Crystal & Space group & Theory & Remark & Result \\
\hline
MoMn4B5 & Cmcm & DFT (r2SCAN) & - & unit cell volume 357.2 Å³; number of atoms in the cell 40 \\
WMo3SeTe7 & Pm & rev-vdW-DF2 & - & unit cell volume 300.9 Å³; number of atoms in the cell 12; volume per atom 25.07 Å³ \\
BaSrCa2Ti4O12 & I4/mmm & SevenNet-0+D3(BJ) (machine-learned potential) & - & unit cell volume (40 atoms) 479.7 Å³ \\
Ca2LaRuO6 & P-1 & MACE-MPA-0+D3(BJ) (machine-learned potential) & doubtful & unit cell volume 139.1 Å³; number of atoms in the cell 10 \\
K2Na13Bi5 & Immm & r2SCAN+rVV10 & - & unit cell volume (40 atoms) 1126 Å³ \\
MgLi2In & Fm-3m & DFT-PBE & - & unit cell volume (16 atoms) 302.6 Å³; volume per atom 18.91 Å³ \\
BaCaAg2Te2F2 & P4mm & DFT-PBEsol & - & unit cell volume 176.8 Å³; number of atoms in the cell 8 \\
Ti2SnPtSe8 & P2/m & r2SCAN+D3(BJ) & - & unit cell volume 275.6 Å³; number of formula units Z 1 \\